Simulation summary

When Fe4IrNiSi2 (P-4m2) is calculated with DFT (PBEsol), the total spin moment is 8.89 μB per formula unit.
When cubic GaCoMo<sub>4</sub>S<sub>8</sub> (F-43m) is calculated with HSE06 hybrid DFT (remark: another spin order may be lower), the total spin moment is 2.00 μB per formula unit.
When tetragonal HfMgSc<sub>2</sub> (P4/mmm) is calculated with r2SCAN meta-GGA, the total spin moment is 0.00 μB per formula unit.
When rhombohedral palladium trichloride (PdCl<sub>3</sub>) (R-3) is calculated with r2SCAN+rVV10, the total spin moment is 0.00 μB per formula unit.
When the Pa-Rh-Ga compound PaRhGa2 (Cmcm) is calculated with r2SCAN meta-GGA, the total spin moment is 0.00 μB per formula unit.
We ran r2SCAN+rVV10 on Sc2Hf3Ge4 (Pnma) (remark: the magnetic order is undecided) and found that its total spin moment is 0.83 μB per formula unit.
We ran r2SCAN+rVV10 on tetragonal RhTi (P4/mmm) and found that its total spin moment is 0.00 μB per formula unit.
When monoclinic SnGa<sub>2</sub>Na<sub>4</sub>O<sub>7</sub> (P2<sub>1</sub>) is calculated with r2SCANh, the total spin moment is 0.00 μB per formula unit.
When BaCoNiP2 (I-4m2) is calculated with rev-vdW-DF2+SOC, the total spin moment is 0.45 μB per formula unit.
We ran DFT (PBEsol) on orthorhombic MoMn<sub>3</sub> (Immm) (remark: another spin order may be lower) and found that its total spin moment is 3.28 μB per formula unit.
When monoclinic Ni<sub>2</sub>Fe<sub>5</sub> (C2/m) is calculated with r2SCAN meta-GGA, the total spin moment is 14.89 μB per formula unit.
When LaScC2 (Pnma) is calculated with r2SCAN+rVV10, the total spin moment is 0.00 μB per formula unit.
When NiCO3 (R-3c) is calculated with r2SCAN+U, the total spin moment is 0.00 μB per formula unit.
We ran r2SCAN+rVV10 on monoclinic U<sub>2</sub>K<sub>3</sub>RbTe<sub>6</sub> (C2/m) and found that its total spin moment is 4.00 μB per formula unit.
We ran r2SCAN meta-GGA on LiTaN2 (R-3m) and found that its total spin moment is 0.00 μB per formula unit.
When monoclinic CrFeRb<sub>2</sub>Br<sub>6</sub> (Cc) is calculated with r2SCAN+U+rVV10, the total spin moment is 0.00 μB per formula unit.
We ran r2SCAN+rVV10 on rhombohedral InScS<sub>2</sub> (R-3m) and found that its total spin moment is 0.00 μB per formula unit.
We ran vdW-DF2 on F2I2Ru (Cmmm) and found that its total spin moment is 0.00 μB per formula unit.
We ran r2SCAN meta-GGA on Sr2Ni3IrGe4 (P-4m2) and found that its total spin moment is 0.25 μB per formula unit.
We ran DFT (PBE) on orthorhombic Co<sub>2</sub>BeO<sub>3</sub> (Imm2) and found that its total spin moment is 0.00 μB per formula unit.
When the Y-Mn-Ni compound YMnNi4 (F-43m) is calculated with r2SCAN meta-GGA, the total spin moment is 5.62 μB per formula unit.
We ran DFT (PBE) on trigonal CuRu<sub>2</sub>Zr<sub>2</sub>Sc (P-3m1) and found that its total spin moment is 0.00 μB per formula unit.
When tetragonal lead hafnate (PbHfO<sub>3</sub>) (I4cm) is calculated with HSE06 hybrid DFT, the total spin moment is 0.00 μB per formula unit.
When Mn3Fe9Co (P1) is calculated with r2SCAN meta-GGA, the total spin moment is 28.66 μB per formula unit.
We ran r2SCAN meta-GGA on tetragonal Zr<sub>32</sub>BC<sub>24</sub>N<sub>7</sub> (P4/mmm) and found that its total spin moment is 0.00 μB per formula unit.
When orthorhombic Hf<sub>2</sub>ScB<sub>2</sub>O (Cmmm) is calculated with DFT (PBE), the total spin moment is 0.00 μB per formula unit.
When monoclinic WZr<sub>2</sub>N<sub>4</sub> (P2<sub>1</sub>) is calculated with r2SCAN meta-GGA, the total spin moment is 0.00 μB per formula unit.
When cubic In<sub>4</sub>SiS<sub>8</sub> (F-43m) is calculated with r2SCAN meta-GGA, the total spin moment is 0.00 μB per formula unit.
When hexagonal NiPtCo<sub>6</sub> (P-6m2) is calculated with DFT (PBEsol), the total spin moment is 10.86 μB per formula unit.
We ran r2SCAN meta-GGA on Ti2Fe3Sb2 (R3m) and found that its total spin moment is 0.00 μB per formula unit.
When cubic MnRb<sub>3</sub>H<sub>6</sub> (Fm-3m) is calculated with HLE17, the total spin moment is 4.0 μB per formula unit.
We ran r2SCAN+D4 on orthorhombic BiSbSe<sub>3</sub> (Pnma) and found that its total spin moment is 0.00 μB per formula unit.